Calculated properties

Task: estimate the HSE result for a neutral cadmium antisite on the tellurium site (site 4 of 7) in Sn₃CdPb₃Te₇ [P1, #1] (28-atom cell, from the pure elements) (remark: doubtful: it includes the strain energy of another functional's geometry).
Answer: defect formation enthalpy ΔH_f 2.27 eV

Q: What does r²SCAN give for SnHfSi₂O₇ [C2, #5] (remark: signs depend on the cell's orientation)?
A: The r52 is -0.62 pm/V and the r63 is 0.57 pm/V.

Q: What does LAK give for PdPbI6 [R-3m] (+1.5% biaxial strain in the (0001) plane)?
A: The E_strain is 0.777 meV per atom and the avg. in-plane stress (+ = tension) is 0.208 GPa.

Q: What does r²SCAN give for Ga₈Pt₃Sr₃ [Immm, #71]?
A: The heat of formation is -0.69 eV/atom.

Q: What does r2SCAN+rVV10 give for Au (110) (Fm3̄m)/CdSiAs₂ (101) (I4̄2d) (remark: this method failed a lab check: work of separation)?
A: The ideal work of separation is 1.41 J m⁻².

Task: estimate the r²SCAN result for the Ga₄Au₂Sc₃(001) surface [C2/m, #12] (14.6 Å film).
Answer: average distance from each atom to its closest neighbor 2.662 Å, z_max − z_min of the slab's atomic positions 12.93 Å and shortest interatomic distance 2.496 Å

Q: What does r²SCAN give for TaGeSi [P4/nmm, #129]?
A: The position of the reflectivity dip is 720 nm and the reflectance at the local minimum of the reflection spectrum is 36 %.

Q: What does r²SCAN give for CuZrSi₂ [I4/mmm, #139]?
A: The Cu quadrupolar coupling magnitude is 8.17 MHz and the Cu NQR frequency ν_NQR (highest line) is 4.09 MHz.

Task: estimate the r²SCAN result for Al₃Pt₄MgSr₂ [P4̄m2, #115].
Answer: mean Sr Bader volume 18.0 Å3, mean Mg Bader volume 6.3 Å3, mean Pt Bader volume 33.6 Å3 and mean Al Bader volume 8.2 Å3

Task: estimate the r2SCAN+rVV10 result for ThOSe (001) (P4/nmm)/C (100) (Fd3̄m).
Answer: ideal work of separation 1.15 J m⁻² and minimum interfacial distance 1.95 Å

Q: What does PBEsol+DMFT at 600 K with a fixed double counting, paramagnetic give for NiCoAs₄ [P2/m, #10]?
A: The paramagnetic DMFT band gap is 0.0 eV, the m*/m_DFT from DMFT is 1.12, the Sommerfeld coefficient γ per formula unit from DMFT is 3.9 mJ/(mol K²), the DMFT instantaneous local magnetic moment is 1.339 μ_B and the long-time μ_loc (DMFT) is 0.07 μ_B.

Q: What does r²SCAN give for the (110) surface of InNbF6 [Fm-3m] (ending in 2 F over InNbF2)?
A: The surface energy σ is 0.07 J m⁻².

Task: estimate the r²SCAN result for Pd₆CoFe [P4/mmm, #123].
Answer: shear modulus G 64 GPa and tensile modulus 171 GPa

Q: What does BEEF-vdW give for an indium-for-vanadium substitution in V₄PS₈ [F4̄3m, #216] (1 in 8) (remark: doubtful: it includes the strain energy of another functional's geometry)?
A: The energy of substitution is 1.26 eV.

Task: estimate the SevenNet-l3i5+D3(BJ) (machine-learned potential) result for LuYO₃ [R3̄c, #167] (remark: without LO-TO splitting).
Answer: maximum zone-center phonon frequency (no LO-TO splitting) 659 cm^-1

Task: estimate the a dielectric-dependent hybrid+SOC result for the interface of β-Ga₂O₃ with β-AlGa₀.₅In₀.₅O₃ (substrate: β-Al₀.₇₅In₀.₂₅GaO₃(001)) (remark: this method failed a lab check: barrier for holes).
Answer: valence band offset E_v(first layer) − E_v(second layer) -0.0647 eV

Q: What does r²SCAN give for BaFeAs2 [Imm2]?
A: The density is 5.81 g/cm^3, the formation energy ΔE_cp relative to the most competing phases is 30 meV per atom and the E_coh per atom is 3.87 eV/atom.

Q: What does r²SCAN give for ZnNiLa₄ [F4̄3m, #216]?
A: The plasma frequency is 1.41 eV, the root-mean-square Fermi velocity is 1.64 ×10⁵ m/s and the resistivity–mean free path product (ρλ) is 43.7 ×10⁻¹⁶ Ω m².

Q: What does r2SCAN+rVV10 give for La3AuS6 [P-1]?
A: The first-neighbor distance r(Au–S) is 2.36 Å and the first-neighbor distance r(La–S) is 2.81 Å.

Task: estimate the r2SCAN+rVV10 result for K (110) bonded to CoSi₂ (110) (fluorite structure).
Answer: ideal work of separation 1.23 J m⁻², W_ad (capped at 2γ_metal) 0.26 J m⁻², contact angle (CA) 0 ° and separation between the metal and substrate slabs 2.63 Å

Task: estimate the the bands' velocities (r2SCAN, with PBEsol's spin-orbit correction) result for rock-salt HfC [Fm3̄m, #225] (spin-orbit: if heavy).
Answer: plasma frequency (r2SCAN, with any SOC correction) 3.38 eV

Q: What does r²SCAN give for gray antimony (Sb) (+1% biaxial strain in the (11-20) plane, other dimensions held)?
A: The average distance from each atom to its closest neighbor is 2.927 Å, the d_min(Sb–first shell) is 2.927 Å and the longest Sb–X distance (X = first-shell neighbor) is 2.934 Å.

Task: estimate the r²SCAN result for Al₂La₃Si₄ [C2/m, #12].
Answer: 5d orbital population per La atom (occupied states) 2.3, occupied La 5d band centre relative to E_F -2.37 eV, 4f orbital population per La atom (occupied states) 0.2, occupied La 4f band centre relative to E_F -1.71 eV, 3p orbital population per Al atom (occupied states) 2.1 and occupied Al 3p band centre relative to E_F -3.44 eV

Q: What does r²SCAN give for the Nb₄BaO₆(001) surface [P4/mmm, #123] (terminated by 2 O over Nb)?
A: The electron work function is 3.14 eV.

Task: estimate the r²SCAN result for UBiCsO₆ [Imma, #74].
Answer: electron band mass 1.70 m0

Q: What does r²SCAN give for BiIrMg₂ [P4/mmm, #123]?
A: The 5d-projected local density of states at the Fermi level per eV per iridium atom is 0.33, the 6s-projected local density of states at the Fermi level per eV per bismuth atom is 0.040 and the 6p-projected local density of states at the Fermi level per eV per bismuth atom is 0.52.

Q: What does r2SCAN+SOC give for electrons in CsNaSe [P4/nmm]?
A: The maximum PF/τ at 600 K with a Seebeck coefficient of at least 100 μV/K in magnitude is 14 ×10¹⁰ W/(m K² s).

Task: estimate the r²SCAN result for a random alloy of Sr0.75Ba0.25Cu2Ga [R-3m].
Answer: ΔH_mix 2.5 meV per atom, symmetric Margules parameter W 0.054 eV per shared site, density 5.82 g/cm^3 and relative volume of mixing ΔV_mix/V_Vegard 0.1 %

Task: estimate the r2SCAN+SOC result for SnAl₂O₄ [Ama2, #40].
Answer: valence-band spin splitting 0.00 meV, spin splitting Δ_CB 0.00 meV and conduction band spin splitting parameter α_c 0.06 eV Å

Q: What does r²SCAN give for Ru₄Nb₅Ta [C2/m, #12]?
A: The elastic modulus c44 is 99.5 GPa, the elastic modulus c55 is 80.5 GPa, the elastic modulus c66 is 81.8 GPa, the elastic modulus c15 is -4.8 GPa, the elastic modulus c25 is 2.6 GPa and the elastic modulus c35 is 4.0 GPa.

Task: estimate the r²SCAN result for AgMgCa₆ [I4/mmm, #139].
Answer: volume-normalized absorption cross section of a small nanosphere in water (400–700 nm) 65 μm²/μm³ and volume-normalized absorption cross section of a small nanosphere in water (700–1350 nm) 4.7 μm²/μm³

Q: What does r2SCAN+rVV10 give for AsSF [P2₁/m, #11]?
A: The bulk/shear modulus ratio is 1.48, the longitudinal sound velocity v_L is 3.36 km s⁻¹, the transverse sound velocity is 2.01 km s⁻¹, the mean sound velocity v_m is 2.22 km s⁻¹, the Debye temp. is 241 K and the κ_ph,min is 0.55 W m-1 K-1.